| formula | space group | case | theory | minimum plasma frequency over polarization directions [eV] | ratio of the second-largest to the largest principal plasma energy | optical reflectance for 633 nm light [%] | localized surface plasmon resonance quality factor −ε$_1$/ε$_2$ at 633 nm | CIELAB L* | a* (redness/greenness) |
|---|---|---|---|---|---|---|---|---|---|
| hexagonal CaLiPb | P$\bar{6}$m2 | wavelength: 633, thickness: 10 | r²SCAN | 2.60 | 0.98 | 45 | 0.00 | 76 | -7 |